First-principles data

LDA gives strontium tungsten fluoride (SrWF<sub>6</sub>) in P312 a cell volume V of 126.2 Å³ and a number of formula units Z of 1.
r2SCAN gives the Rh-In-Ga compound Rh<sub>5</sub>In<sub>4</sub>Ga in P4/mmm a cell volume V of 158.6 Å³ and a number of atoms in the cell of 10.